DFT results

According to r2SCAN meta-GGA, the (010) surface plane of orthorhombic BaBi₂O₆ [Fddd] (BaBi₂O₆ termination above BaBi₂O₆) has a calculated gap at face of 1.50 eV.